| Compound | Space group | Functional | V/N [Å³ per atom] |
|---|---|---|---|
| Ti4O5 | I4/m | r2SCAN | 10.0 |